First-principles data

HoAsO4 (I41/amd), interstitial H / r2SCAN with HSE06 band edges (remark: 4f levels left out) / E(−1/+1) - E_VBM: 4.11 eV / E_CBM - E(−1/+1): 1.96 eV
CuAu-ordered GaAs0.5P0.5, manganese atom occupying a gallium lattice site / HSE06 hybrid DFT / E(−1/0) - E_VBM: 0.37 eV / E_CBM - E(−1/0): 1.53 eV
brannerite-type ZnV2O6, hydrogen interstitial defect / HSE06 hybrid DFT / E(0/+1) - E_VBM: 2.14 eV / E_CBM - E(0/+1): 1.85 eV
SbAs3Se6 (P21/m), Ni on As's site, site 2e at 0.59 0.25 0.63 / r2SCAN+rVV10 with HSE06 band edges / E(0/+1) - E_VBM: 0.00 eV / E_CBM - E(0/+1): 0.94 eV / E(−1/0) - E_VBM: 0.17 eV / E_CBM - E(−1/0): 0.77 eV / E(−3/−1) - E_VBM: 0.93 eV / E_CBM - E(−3/−1): 0.01 eV
Pb2SmAl3O8 (Pn-3m), oxygen-site vacancy, site 8e at 0.14 0.14 0.14 / r2SCAN with HSE06 band edges (remark: The perfect crystal gains by a distortion that a defect or a carrier set off in another calculation, so it is probably unstable at 0 K, and these numbers are for the undistorted form; 4f levels left out) / E(+1/+2) - E_VBM: 1.93 eV / E_CBM - E(+1/+2): 2.14 eV / E(0/+1) - E_VBM: 2.34 eV / E_CBM - E(0/+1): 1.73 eV / E(−1/0) - E_VBM: 3.81 eV / E_CBM - E(−1/0): 0.27 eV
α-Al2O3 (R-3c), titanium atom occupying an aluminum lattice site / r2SCAN with HSE06 band edges / E(0/+1) - E_VBM: 4.48 eV / E_CBM - E(0/+1): 3.62 eV / E(−1/0) - E_VBM: 6.39 eV / E_CBM - E(−1/0): 1.71 eV
BeGeN2 (I-42d), interstitial Ge / HSE06 hybrid DFT / E(−1/0) - E_VBM: 3.64 eV / E_CBM - E(−1/0): 0.82 eV
cubic perovskite SrTiO3, zirconium atom occupying a strontium lattice site / HSE06 hybrid DFT (remark: further charges may be stable; The perfect crystal gains by a distortion that a defect or a carrier set off in another calculation, so it is probably unstable at 0 K, and these numbers are for the undistorted form) / E(+1/+2) - E_VBM: 3.34 eV / E_CBM - E(+1/+2): 0.00 eV / E(0/+1) - E_VBM: 3.34 eV / E_CBM - E(0/+1): 0.00 eV
non-crystalline O0.6In0.4, magnesium atom occupying an indium site, mean over sites / r2SCAN meta-GGA (remark: the same calculation in HSE06 failed its lab check; a learned potential made the glass) / E(−1/0) - E_VBM: 0.22 eV
4H-SiC (P63mc), rhodium atom occupying a carbon lattice site, site 2a at 0 0 0.19 / HSE06 hybrid DFT / E(0/+1) - E_VBM: 2.50 eV / E_CBM - E(0/+1): 0.65 eV / E(−1/0) - E_VBM: 2.61 eV / E_CBM - E(−1/0): 0.53 eV
clinopyroxene ZnSiO3 (C2/c), Si on Zn's site, site 4e at 0 0.77 0.25 / r2SCAN with HSE06 band edges (remark: further charges may be stable) / E(+1/+2) - E_VBM: 4.69 eV / E_CBM - E(+1/+2): 0.86 eV / E(0/+1) - E_VBM: 4.69 eV / E_CBM - E(0/+1): 0.85 eV
K3NaTh2O6 (C2/c), Na vacancy / DD-RSH-CAM (remark: further charges may be stable) / E(−1/0) - E_VBM: 1.79 eV / E_CBM - E(−1/0): 5.27 eV
Ga2SbP (I-42d), O on P's site / HSE06 hybrid DFT / E(−1/+1) - E_VBM: 0.76 eV / E_CBM - E(−1/+1): 0.84 eV
HgCd3Te4 (P-43m), Te on Hg's site / DD-RSH-CAM (remark: further charges may be stable) / E(+1/+2) - E_VBM: 0.27 eV / E_CBM - E(+1/+2): 1.17 eV / E(0/+1) - E_VBM: 0.49 eV / E_CBM - E(0/+1): 0.95 eV / E(−2/0) - E_VBM: 1.44 eV / E_CBM - E(−2/0): 0.00 eV
AgMgGaSe3 (Cm), gallium-site vacancy / r2SCAN+rVV10 with HSE06 band edges (remark: further charges may be stable) / E(−1/+1) - E_VBM: 0.24 eV / E_CBM - E(−1/+1): 1.06 eV
Ca6Bi2AsP (P21/c), Bi vacancy / r2SCAN+rVV10 with HSE06 band edges / E(+2/+3) - E_VBM: 0.34 eV / E_CBM - E(+2/+3): 1.03 eV / E(+1/+2) - E_VBM: 0.71 eV / E_CBM - E(+1/+2): 0.66 eV / E(0/+1) - E_VBM: 1.31 eV / E_CBM - E(0/+1): 0.05 eV